DFT results

PBEsol+DMFT at 600 K with a fixed double counting, paramagnetic predicts that Ta3HfC2 (space group P-3m1) has a DMFT gap in the paramagnetic phase of 0.0 eV, a DMFT mass renormalization of 1.04, a DMFT-calculated electronic heat capacity coefficient per f.u. of 5.8 mJ/(mol K²), a largest DMFT instantaneous on-site magnetic moment (z component) of 1.64 μ_B and a largest screened local moment along one axis from paramagnetic DMFT of 0.05 μ_B.
PBEsol+DMFT at 600 K, paramagnetic predicts that cubic perovskite strontium cobaltite (double counting: following, bands: pbesol, kelvin: 600) has a DMFT gap in the paramagnetic phase of 0.0 eV, a long-lived local magnetic moment (DMFT) of 2.07 μ_B and a DMFT local moment μ_loc (instantaneous) of 2.43 μ_B.
PBEsol+DMFT at 600 K with a fixed double counting, paramagnetic predicts that Ru3Mn (space group Pm-3m) (double counting: fixed, bands: pbesol, kelvin: 600) has a DMFT gap in the paramagnetic phase of 0.0 eV, a DMFT mass renormalization of 2.73, a DMFT-calculated electronic heat capacity coefficient per f.u. of 38.4 mJ/(mol K²), a largest screened local moment along one axis from paramagnetic DMFT of 1.85 μ_B and a largest DMFT instantaneous on-site magnetic moment (z component) of 2.72 μ_B.
PBEsol+DMFT at 600 K with a fixed double counting, paramagnetic predicts that In3Pd2Co (space group P-3m1) (double counting: fixed, kelvin: 600) has a DMFT gap in the paramagnetic phase of 0.0 eV, a DMFT mass renormalization of 1.90, a DMFT-calculated electronic heat capacity coefficient per f.u. of 19.9 mJ/(mol K²), a largest screened local moment along one axis from paramagnetic DMFT of 0.70 μ_B and a largest DMFT instantaneous on-site magnetic moment (z component) of 1.48 μ_B.